DFT results

r²SCAN+rVV10 run on half-Heusler YbPdBi, (111) facet, Yb termination above Pd and, on the other side, Bi termination above Pd finished: mean surface energy = 1.27 J/m², mean tensile surface stress averaged over directions = -0.1 N/m
r²SCAN+U run on Ag2NiGaF7 (Imma), (011) facet, Ag (out of AgNi2Ga) termination above 3 F and, on the other side, F termination above 2 F, Ni2Ga (out of AgNi2Ga) and 2 F finished: mean surface energy = 0.64 J/m², filled surface states above valence top = 0.17 eV, mean tensile surface stress averaged over directions = 0.8 N/m
r²SCAN+rVV10 run on In2SnTe (I-42d), (101) facet, half a plane of In termination above Sn and, on the other side, half a plane of In termination above Te finished: mean surface energy = 0.55 J/m², mean tensile surface stress averaged over directions = 0.8 N/m
r2SCAN run on RbCaFe4As4 (P4/mmm), (100) facet, RbFe2As2 termination above CaFe2As2 and, on the other side, CaFe2As2 termination above RbFe2As2 finished: mean surface energy = 0.95 J/m², mean tensile surface stress averaged over directions = 0.0 N/m
r2SCAN run on FePd3Pt4 (I4/mmm), (001) facet, 2 Pt termination above FePd and, on the other side, 2 Pd termination above 2 Pt finished: mean surface energy = 1.83 J/m², mean tensile surface stress averaged over directions = 2.4 N/m
r2SCAN run on Zr5Ge3N (P63/mcm), (0001) facet, Zr3Ge3 termination above Zr2N and, on the other side, Zr2N termination above Zr3Ge3 finished: mean surface energy = 1.89 J/m², mean tensile surface stress averaged over directions = 1.0 N/m
r2SCAN run on ordered CuGa0.75Al0.25Se2 (P1), (112) facet, Cu2Ga2Se4 termination above Cu2GaAlSe4 and, on the other side, Cu2GaAlSe4 termination above Cu2Ga2Se4 finished: mean surface energy = 0.44 J/m², mean tensile surface stress averaged over directions = 0.6 N/m
r2SCAN run on HoNiB4 (I4/mmm), (110) surface, ending in half a plane of B over B and Ho and, on the other side, ending in half a plane of B over Ni finished: mean surface energy = 2.54 J/m², mean tensile surface stress averaged over directions = 2.2 N/m
r2SCAN run on ScHfGe2 (Amm2), (001) facet, Ge termination above Hf and, on the other side, Ge termination above Sc finished: mean surface energy = 1.19 J/m², mean tensile surface stress averaged over directions = 2.2 N/m
r2SCAN run on Y4GeSi3 (Pmm2), (010) surface, ending in Y2GeSi over Y2Si2 and, on the other side, ending in Y2Si2 over Y2GeSi finished: mean surface energy = 1.67 J/m², mean tensile surface stress averaged over directions = 1.1 N/m
r²SCAN+rVV10 run on Bi8Se3 (R-3m), (01-12) facet, Bi termination above Se and Bi and, on the other side, Se termination above Bi finished: mean surface energy = 0.56 J/m², mean tensile surface stress averaged over directions = 0.5 N/m
r2SCAN run on LaY2Cu2Al7 (R-3m), (10-11) facet, Cu termination above 2 Al and, on the other side, Y termination above Al finished: mean surface energy = 1.39 J/m², mean tensile surface stress averaged over directions = 1.3 N/m